Calculated properties

Compound, Case, Theory, Mean distance from the doped site to its 6 nearest neighbours [Å]
elpasolite Rb2NaNiF6, "Pt-for-Ni substitution (Pt_Ni), sublattice concentration 1/4", r2SCAN, 1.939